DFT (LDA) gives AsSbSTe2 (C2/m, monoclinic) a volume of the conventional unit cell of 526.6 Å³ and a number of formula units Z of 4. MACE-MPA-0 (machine-learned potential) predicts that Cd4Zn6TeS3Se6 (Pm, monoclinic) has a conventional cell volume of 512.6 Å³ and a number of formula units Z of 1. MACE-MPA-0 (machine-learned potential) gives LuFe2O4 (C2/m, monoclinic) a unit cell volume (14 atoms) of 182.8 Å³ and a volume per atom of 13.05 Å³. DFT-r2SCAN predicts that TiO2(B) (C2/m, monoclinic) has a conventional cell volume (24 atoms) of 285.4 Å³. MACE-MPA-0 (machine-learned potential) predicts that Zn2SnSe4 (I-4) has a cell volume of 375.1 Å³ and a number of formula units Z of 2. DFT-r2SCAN predicts that GaAl3P3Sb (R3m) has a cell volume (hexagonal axes) of 539.5 Å³ and a number of formula units Z of 3. rSCAN gives RbAlSi (P-6m2, hexagonal) a cell volume V (3 atoms) of 90.98 Å³ and a volume per atom of 30.33 Å³. DFT-HSE06 predicts that Ba5(BO3)3F (Pnma, orthorhombic) has a cell volume V (72 atoms) of 1175 Å³. PBE+D3 predicts that Li2InGaO4 (P-3m1, trigonal) has a unit cell volume (8 atoms) of 99.58 Å³. DFT-HSE06 predicts that crednerite CuMnO2 has a conventional cell volume of 93.04 Å³, a number of formula units Z of 2 and a volume per atom of 11.63 Å³. DFT-r2SCAN gives ilmenite TiFeO3 (R-3, rhombohedral) a cell volume V (hexagonal axes, 30 atoms) of 307.9 Å³. DFT-PBE gives ordered AlTe0.5Se0.5 (Fmmm, orthorhombic) a conventional cell volume (32 atoms) of 837.1 Å³. DFT-PBEsol predicts that MnPtBi2O8 (Cmmm, orthorhombic) has a volume of the conventional unit cell (Z = 2) of 300.2 Å³ and a volume per atom of 12.51 Å³. r2SCAN+rVV10 predicts that Y3Bi4O8Cl5 (P4mm, tetragonal) has a unit-cell volume of 346.4 Å³, a number of atoms in the cell of 20 and a volume per atom of 17.32 Å³. DFT-r2SCAN predicts that RbBa2Zr2N4F (I4/mmm, tetragonal) has a unit cell volume (Z = 2) of 391.6 Å³. SevenNet-l3i5 (machine-learned potential) predicts that K2TaNbO6 (R3m) has a unit cell volume (hexagonal axes) of 401.7 Å³ and a number of formula units Z of 3.